Computed values

Calculations on Fm-3m Ac(110) on R-3m B(11-20) with r2SCAN+rVV10 with HSE06 band edges (remark: this method failed a lab check: a barrier's change between two metals on one substrate) yield a Schottky barrier Φn of 1.68 eV and a Schottky barrier Φp of 0.370 eV.
Calculations on positive charge carriers (holes) in calcium carbonate-IIIb with HSE06 + spin-orbit coupling yield a (S²σ/τ)_max at T = 300 K of 12 ×10¹⁰ W/(m K² s), a (S²σ/τ)_max at T = 600 K of 16 ×10¹⁰ W/(m K² s) and a (S²σ/τ)_max at T = 900 K of 16 ×10¹⁰ W/(m K² s).
With DFT (r2SCAN), we obtain for NbSe₄V₂ in No. 12 a stiffness matrix element C11 of 139 GPa, a stiffness matrix element C12 of 42.6 GPa, a stiffness matrix element C13 of 46.2 GPa, a stiffness matrix element C22 of 116 GPa, a stiffness matrix element C23 of 41.6 GPa and a stiffness matrix element C33 of 155 GPa.
Calculations on F₆In₂Si in No. 69 with r2SCAN+rVV10 yield a shear modulus μ of 7.6 GPa, a Young's modulus (Y) of 20.2 GPa, a ν of 0.33, a density ρ of 4.35 g/cc, a bulk modulus (K) of 17.9 GPa and a universal anisotropy of 11.